Simulation summary

BaScO2F in P4/mmm
functional: r2SCAN
ΔE(VB1–VB2): 1.20 eV

cubic La$_8$InAl$_7$O$_{24}$ in Pm$\bar{3}$m
functional: r2SCAN
ΔE(VB1–VB2): 0.00 eV

Ba2Pa2O7 in Imma
functional: r2SCAN
ΔE(VB1–VB2): 0.04 eV

Sc3OCl7 in P3m1
functional: r2SCAN+rVV10
ΔE(VB1–VB2): 0.00 eV

trigonal KCaScCl$_6$ in P$\bar{3}$1c
functional: r2SCAN+rVV10
ΔE(VB1–VB2): 0.00 eV

BaYAgSe3 in P21/m
functional: r2SCAN+rVV10
ΔE(VB1–VB2): 0.20 eV

rhombohedral CaCdAsH in R$\bar{3}$m
functional: r2SCAN
ΔE(VB1–VB2): 0.00 eV

Rb2ThI2Cl4 in I4/mmm, tetragonal
functional: r2SCAN+rVV10
ΔE(VB1–VB2): 0.00 eV

triclinic C$_7$H$_8$N$_2$O$_3$S in P$\bar{1}$
functional: r2SCAN+rVV10
ΔE(VB1–VB2): 0.34 eV

monoclinic KTlGeO$_4$ in P2$_1$/m
functional: r2SCAN
ΔE(VB1–VB2): 0.09 eV

orthorhombic Ba$_4$Sb$_2$SiS$_{11}$ in Cmc2$_1$
functional: r2SCAN+rVV10
ΔE(VB1–VB2): 0.10 eV

tetragonal KCd$_2$AcF$_8$ in I$\bar{4}$m2
functional: r2SCAN
ΔE(VB1–VB2): 0.00 eV

monoclinic C$_6$H$_{13}$FO$_5$ in P2$_1$
functional: r2SCAN+rVV10
ΔE(VB1–VB2): 0.00 eV

orthorhombic Ge$_4$TeSe$_3$ in Pmn2$_1$
functional: r2SCAN+rVV10
ΔE(VB1–VB2): 0.01 eV

orthorhombic Y$_2$HfS$_5$ in Pnma
functional: r2SCAN
ΔE(VB1–VB2): 0.11 eV

trigonal RbNaAg$_2$Se$_2$ in P$\bar{3}$m1
functional: r2SCAN+rVV10
ΔE(VB1–VB2): 0.00 eV

tetragonal BaCaLaBiO$_6$ in P4$_2$/nnm
functional: r2SCAN
ΔE(VB1–VB2): 0.00 eV

monoclinic BaHfSe$_3$ in C2/c
functional: r2SCAN+rVV10
ΔE(VB1–VB2): 0.00 eV

monoclinic CsKHfSe$_3$ in C2/c
functional: r2SCAN+rVV10
ΔE(VB1–VB2): 0.10 eV

rhombohedral SrZnSbBr in R$\bar{3}$m
functional: r2SCAN+rVV10
ΔE(VB1–VB2): 0.00 eV

monoclinic Ba$_2$Cu$_2$ThSe$_5$ in C2/m
functional: r2SCAN+rVV10
ΔE(VB1–VB2): 0.01 eV

rhombohedral BaZn(SeO$_4$)$_2$ in R$\bar{3}$
functional: r2SCAN
ΔE(VB1–VB2): 0.00 eV

K2HgZnBr6 in R3
functional: r2SCAN+rVV10
ΔE(VB1–VB2): 0.00 eV

SrAsSe2F in P4/nmm
functional: r2SCAN+rVV10
ΔE(VB1–VB2): 0.00 eV

CeCdI6 in P-31m
functional: r2SCAN+rVV10
ΔE(VB1–VB2): 0.25 eV

triclinic KSnSe$_3$ in P$\bar{1}$
functional: r2SCAN+rVV10
ΔE(VB1–VB2): 0.50 eV

monoclinic LiScOS in P2$_1$/c
functional: r2SCAN
ΔE(VB1–VB2): 0.21 eV

Ca2ZnGe2O7 in P-421m
functional: r2SCAN
ΔE(VB1–VB2): 0.00 eV

orthorhombic FrBi$_2$Cl$_7$ in Cmmm
functional: r2SCAN+rVV10
ΔE(VB1–VB2): 0.33 eV

orthorhombic La$_2$CuAlSe$_5$ in Cmc2$_1$
functional: r2SCAN
ΔE(VB1–VB2): 0.18 eV

triclinic C$_7$H$_{24}$NNaO$_5$S$_2$ in P$\bar{1}$
functional: r2SCAN+rVV10
ΔE(VB1–VB2): 0.00 eV

rhombohedral LiCa$_3$SbO$_6$ in R$\bar{3}$c
functional: r2SCAN
ΔE(VB1–VB2): 0.00 eV